* zirconium carbosulfide MAX phase: r²SCAN electron phonon coupling lambda 0.16, three lowest branches share of lambda 15 %, superconducting temperature 0.00 K, superconducting temperature anisotropic 0.00 K, Sommerfeld coefficient with phonon enhancement 1.8 mJ/(K² mol of formula units), states of both spins at Fermi level 0.17 per eV per atom
* 4H-SiC (space group P63mc), Ga on Si's site next to interstitial C: HSE binding energy (positive if they attract) (Ga_Si(-1) + C_i(+2) → Ga_Si–C_i(+1)) 1.44 eV, binding energy (positive if they attract) (Ga_Si(-1) + C_i(+1) → Ga_Si–C_i(0)) 0.86 eV, binding energy (positive if they attract) (Ga_Si(-1) + C_i(0) → Ga_Si–C_i(-1)) 0.38 eV
* La₂CoF₈ (space group C2/m, no. 12): r2SCAN+U energy above hull 78 meV/atom, density 4.83 g/cm³
* Rh (001)/HfO₂ (110) (polar orthorhombic hafnia structure): r2SCAN+rVV10 (remark: this method failed a lab check: a work of adhesion's change between two substrates) work of separation 1.83 J/m², work of adhesion (at most twice the metal's surface energy) 1.83 J/m², contact angle 114 degrees
* ThBi (space group Imma): MACE-MPA-0 (machine-learned potential) volume 30 Å³ per atom
* TiSiC₂ (space group P3m1, no. 156): WC volume 12 Å³ per atom
* ordered SrCu₂Ge₀.₅Si₁.₅ (space group P4̄m2, no. 115): r²SCAN interband ε2 (3 eV) 9.5, interband ε2 (5 eV) 8.0
* RbRa₂Fe₂F₉ (space group P1, no. 1): HSE calculated band gap 4.0 eV
* TmTh2Pt2AgSn3 (space group P3m1), carriers: holes: PBEsol, with HSE06's band energies hole mobility from full matrix elements, along the best axis 490 cm²/(V s), hole mobility in the basal plane, where the crystal is tetragonal, trigonal or hexagonal 490 cm²/(V s), hole mobility along c, where the crystal is tetragonal, trigonal or hexagonal 220 cm²/(V s), weighted hole mobility, the mobility times the density-of-states mass to the power 3/2 280 cm²/(V s), momentum relaxation time of holes 96 fs, size of the Seebeck coefficient with 10¹⁸ holes per cm³, by that model 420 μV/K
* Mn₄FeCo₁₀Si₅ (space group R3̄m, no. 166): r²SCAN shear modulus 128 GPa, Young's modulus 325 GPa, Poisson ratio 0.27, density 7.66 g/cm³, hydrostatic bulk modulus 236 GPa, universal anisotropy index 0.50
* ScCu₂Si₂ (space group I4/mmm, no. 139): r²SCAN electron phonon coupling lambda 0.17, three lowest branches share of lambda 24 %, superconducting temperature 0.00 K, superconducting temperature anisotropic 0.00 K, Sommerfeld coefficient with phonon enhancement 2.8 mJ/(K² mol of formula units), states of both spins at Fermi level 0.20 per eV per atom
* tetragonal TlInSe2 (space group I4/mcm): r2SCAN + SOC (remark: The undoped crystal's own electrons and holes change the coefficient by 10 μV/K or more up to 10¹⁸ per cm³ at 900 K, and the second set's often at heavier doping and lower temperature too. Those values hang on the gap, and on giving electrons and holes the same relaxation time. r2SCAN usually makes a gap too narrow. HSE06 gives these bands a gap of 0.89 eV) undoped carriers of each sign (600 K) 2.5e+16 per cm³, undoped carriers of each sign (900 K) 5e+17 per cm³
* Na₂Se₂O₇ (space group P1̄, no. 2): HSE lattice thermal conductivity along a at 300 K by the Boltzmann equation in HSE06 0.66 W/(m K), lattice thermal conductivity along b at 300 K by the Boltzmann equation in HSE06 0.99 W/(m K), lattice thermal conductivity along c at 300 K by the Boltzmann equation in HSE06 0.88 W/(m K), free path beyond which half of the heat is carried at 300 K by the Boltzmann equation in HSE06 5.5 nm, mean lattice thermal conductivity with one isotope of each element at 300 K by the Boltzmann equation in HSE06 0.85 W/(m K), share of the heat-carrying phonons' scattering that is by four-phonon collisions at 300 K by the Boltzmann equation in HSE06 29.0 %
* Mg₂Co₃Ge (space group R3̄m, no. 166): r²SCAN net moment 0.0 μB per atom
* SrMg (space group Pm3̄m, no. 221): r²SCAN states at the Fermi level per eV per atom of its element (Sr 4d) 1.04
* SrNiIrP₂ (space group I4̄m2, no. 119): r²SCAN unscreened plasma energy of free electrons 4.51 eV, least unscreened plasma energy over polarisations 3.48 eV, lowest plasmon 16.57 eV, plasmonic quality −ε1/ε2 at 633 nm 0.40, sunlight absorbed by an opaque piece 46 %, daylight through a 10 nm film 52 %
* Cs2TaOBr5 (space group I4mm), on the lattice of Cs2TaOCl5: DD-RSH-CAM calculated smallest direct gap 4.234 eV
* Tb₂CoGa₈ (space group P4/mmm, no. 123): r²SCAN plasma frequency 5.06 eV, rms Fermi velocity 7.21 ×10⁵ m/s, resistivity times mean free path 14.8 ×10⁻¹⁶ Ω m², lowest plasma frequency 3.33 eV, highest plasma frequency 5.73 eV, resistivity times mean free path along best axis 11.8 ×10⁻¹⁶ Ω m²
* WC (tungsten carbide) (space group P6₃/mmc, no. 194): DFT-LDA transverse speed of sound in a polycrystal 4.157 km/s, elastic Debye temperature 631.7 K [experiment: WC (P-6m2): transverse speed of sound 3980 m/s, Debye temperature 453 K]
* V₂CH (space group I4₁/amd, no. 141): r²SCAN energy of formation -0.5 eV per atom
* La3Pd2O7 (space group I4/mmm): r²SCAN energy of formation -2.4 eV per atom
* Tl₄MnPu₃O₁₂ (space group Im3̄m, no. 229): r²SCAN electron density of states mass 7.3 m_e, effective density of conduction states at 300 K 5e+20 per cm³, distance to the next conduction band of its spin 0.00 eV, distance to the conduction bottom of the other spin 1.17 eV, hole mass 1.4 m_e, hole density of states mass 1.3 m_e
* MnSiS₄ (space group C2/m, no. 12): r2SCAN+rVV10 net moment 0.0 μB per atom
* CaTe (100)/Ba₂ZnSb₂ (010): r2SCAN+rVV10 work of separation 0.412 J/m², shortest distance across 3.51 Å, interface dipole 0.488 eV
* NiSb₃ (space group Im3̄, no. 204): r²SCAN wavelength (dip in reflectance) 460 nm, reflectance (dip in reflectance) 54 %
* LaY3O6 (space group C2): r²SCAN switching barrier upper bound 166 meV/atom, polar well depth upper bound 153 meV/atom, ideal switching field upper bound 15433 MV/cm, non-polar reference's energy above the crystal 153 meV/atom
* YbPdIn₄ (space group Cmcm, no. 63): r²SCAN nearest neighbours (Pd–In) 2.69 Å, nearest neighbours (In–In) 3.03 Å, nearest neighbours (Yb–In) 3.19 Å
* CaPdGa₂Ge (space group I4mm, no. 107): r2SCAN-L density of states within about 0.2 eV of the Fermi level 0.305 states/eV per atom
* ordered Al₀.₇₅Ga₀.₂₅P₀.₅As₀.₅ (space group P1̄, no. 2): HSEsol calculated band gap 1.0 eV
* Zr₁₁VO₂₄ (space group P1, no. 1): r2SCAN+U elastic constant (C24) 11.9 GPa, elastic constant (C25) -11.9 GPa, elastic constant (C26) -12.2 GPa, elastic constant (C34) 24.6 GPa, elastic constant (C35) -0.6 GPa, elastic constant (C36) 16.1 GPa
* K₃Ta₂AsSe₁₁ (space group Cc, no. 9): GGA-PBEsol energy of formation -0.7 eV per atom
* AgCrZrS₄ (space group Cm, no. 8): HSE calculated least direct gap 1.61 eV